We ran PBEsol on B$_{3}$InN$_{4}$ [Amm2] ((010) biaxial strain, ε = -0.75%) and found that its orientationally averaged effective hole mass (harmonic average) is 0.538 m0, its energy relative to the unstrained structure is 1.580 meV/atom and its half-trace of the in-plane stress tensor (compression negative) is -3.280 GPa.
When CdSe$_{2}$Te$_{2}$Zn$_{3}$ [R3m] is calculated with r2SCAN, the orientationally averaged effective hole mass (harmonic average) is 0.279 m0.
When CuLuOTe [P4/nmm] is calculated with r2SCAN (remark: doubtful), the orientationally averaged effective hole mass (harmonic average) is 0.460 m0.
We ran HLE17 on Ba$_{2}$O$_{6}$PdZr [Fm$\bar{3}$m] (remark: doubtful) and found that its orientationally averaged effective hole mass (harmonic average) is 3.486 m0.
When Be$_{2}$S$_{3}$SeZn$_{2}$ [P3m1] is calculated with GLLB-SC, the orientationally averaged effective hole mass (harmonic average) is 0.473 m0.
When Cl$_{4}$CsIn$_{2}$Tl [P2/m] (constrained to the RbTlIn$_{2}$Cl$_{4}$ lattice) is calculated with HSE06 (remark: doubtful), the orientationally averaged effective hole mass (harmonic average) is 1.184 m0.
When CdHg$_{3}$Mg$_{4}$S$_{2}$Se$_{6}$ [Cm] (+2% [010] uniaxial strain) is calculated with r2SCAN, the orientationally averaged effective hole mass (harmonic average) is 0.276 m0, the energy relative to the unstrained structure is 1.421 meV/atom and the axial stress under uniaxial loading (tensile positive) is 0.864 GPa.
We ran r2SCAN on Ca$_{2}$H$_{2}$Se [I4/mmm] and found that its orientationally averaged effective hole mass (harmonic average) is 0.716 m0.
We ran HSE06 on monoclinic Ag₄Ti₂SeSTe₄ [Cm] and found that its orientationally averaged effective hole mass (harmonic average) is 0.534 m0.
We ran r2SCAN on Br$_{5}$ClCs$_{2}$Zr [I4mm] (remark: doubtful) and found that its orientationally averaged effective hole mass (harmonic average) is 1.351 m0.
When Ag$_{2}$O$_{2}$Sr [I4$_{1}$/amd] is calculated with LDA+U, the orientationally averaged effective hole mass (harmonic average) is 0.425 m0, the G$_{VRH}$ is 22.90 GPa, the Young's modulus (Voigt–Reuss–Hill average) is 63.16 GPa, the C$_{11}$ is 109.6 GPa and the C$_{12}$ is 42.56 GPa.
When Mg$_{3}$Pb$_{3}$S$_{2}$Se$_{4}$ [Cm] is calculated with mBJ, the orientationally averaged effective hole mass (harmonic average) is 0.804 m0.
We ran LDA on AlF$_{6}$K$_{3}$ [I4/mmm] (remark: doubtful) and found that its orientationally averaged effective hole mass (harmonic average) is 6.320 m0.
When Cd4ZnS4Te [C2] is calculated with r2SCAN, the orientationally averaged effective hole mass (harmonic average) is 0.546 m0.
When Ag$_{3}$Cs$_{3}$P$_{2}$ [R$\bar{3}$m] is calculated with MVS, the orientationally averaged effective hole mass (harmonic average) is 1.157 m0.
We ran r2SCAN+D3(BJ)-ATM on BeMgSe$_{2}$ [I$\bar{4}$2d] and found that its orientationally averaged effective hole mass (harmonic average) is 0.553 m0.
When HgMg4Se2Te3 [R3m] (+1.6% uniaxial strain along [11-20]) is calculated with PBEsol, the orientationally averaged effective hole mass (harmonic average) is 0.226 m0, the energy relative to the unstrained structure is 0.890 meV/atom and the axial stress under uniaxial loading (tensile positive) is 0.583 GPa.
When Ge$_{4}$SeTe$_{3}$ [Pm] (under uniaxial strain of +1.6% in the [100] direction, other dimensions fixed) is calculated with r2SCAN, the orientationally averaged effective hole mass (harmonic average) is 0.154 m0.
When Cl$_{5}$Sb [P6$_{3}$/mmc] (at 1.5 GPa) is calculated with rev-vdW-DF2 (remark: doubtful), the orientationally averaged effective hole mass (harmonic average) is 3.163 m0.
We ran r2SCAN on BrCu$_{2}$Ga$_{4}$IS$_{6}$ [P1] (remark: doubtful) and found that its orientationally averaged effective hole mass (harmonic average) is 1.182 m0.
When Ga$_{3}$In$_{2}$P$_{5}$ [Cm] (+2.4% [010] uniaxial strain) is calculated with PBEsol, the orientationally averaged effective hole mass (harmonic average) is 0.181 m0, the energy relative to the unstrained structure is 4.152 meV/atom and the axial stress under uniaxial loading (tensile positive) is 2.542 GPa.
We ran r2SCAN on CdO$_{4}$Zn$_{3}$ [Cm] (constrained to the MgZn$_{3}$O$_{4}$ lattice) and found that its orientationally averaged effective hole mass (harmonic average) is 0.493 m0.
We ran rVV10 on chloranil (C$_{6}$Cl$_{4}$O$_{2}$) (at 1.5 GPa) and found that its orientationally averaged effective hole mass (harmonic average) is 1.804 m0.
When CoITe [C2/m] is calculated with TM, the orientationally averaged effective hole mass (harmonic average) is 1.186 m0.
We ran r2SCAN+D3(BJ) on C$_{9}$H$_{14}$I$_{6}$N$_{2}$O$_{4}$ [P2$_{1}$] (remark: doubtful) and found that its orientationally averaged effective hole mass (harmonic average) is 3.146 m0.
We ran r2SCAN on AcNaSr$_{2}$Te$_{4}$ [P2/m] and found that its orientationally averaged effective hole mass (harmonic average) is 0.543 m0.
When a sheet of AgGaP$_{2}$S$_{6}$ [C2] (1-layer) is calculated with r2SCAN, the orientationally averaged effective hole mass (harmonic average) is 1.070 m0.
When CdS$_{4}$Sb$_{2}$ [R$\bar{3}$m] is calculated with rev-vdW-DF2, the orientationally averaged effective hole mass (harmonic average) is 1.066 m0.
When C$_{14}$H$_{10}$N$_{4}$ [P$\bar{1}$] is calculated with r2SCAN+D3(BJ) (remark: doubtful), the orientationally averaged effective hole mass (harmonic average) is 2.631 m0.
When C$_{4}$H$_{5}$NO$_{4}$Se [P$\bar{1}$] (constrained to the C$_{4}$H$_{5}$NO$_{4}$S lattice) is calculated with LDA (remark: doubtful), the orientationally averaged effective hole mass (harmonic average) is 3.473 m0.
We ran GLLB-SC on ZnAl2O4 spinel [Fd-3m] (+1.2% biaxial strain in the (111) plane) and found that its orientationally averaged effective hole mass (harmonic average) is 1.090 m0.
When KGeF3 [P21/m] is calculated with PBEsol (remark: doubtful: two programs disagree under PBEsol), the orientationally averaged effective hole mass (harmonic average) is 1.599 m0.